Computed values

Formula  Space group  Case  Method  Remark  Result
ZrSiO4  I41/amd  F on O's site next to N on O's site  DFT (r2SCAN)  the host may rearrange around F_O–N_O(-2)  metastable transition level above valence band (-1/-2) 4.76 eV
monoclinic hafnium oxide  -  substitutional W on the Hf site  DFT (r2SCAN)  some electrons of W_Hf(-3) may be the host's own  metastable transition level above valence band (-2/-3) 4.73 eV
AlN (aluminum nitride)  -  substitutional C on the N site neighboring substitutional Li on the Al site  DFT (r2SCAN)  C_N–Li_Al(+2) has rearranged away from the named sites; C_N–Li_Al can rearrange into a lower defect  metastable transition level above valence band (+2/+1) 1.47 eV
rutile tin dioxide  No. 136  substitutional F on the O site neighboring substitutional N on the O site  hybrid DFT (HSE06)  F_O–N_O(+5) may not be converged; the host may rearrange around F_O–N_O(+5)  metastable transition level above valence band (+5/+4) 0.82 eV; metastable transition level below conduction band (+5/+4) 2.02 eV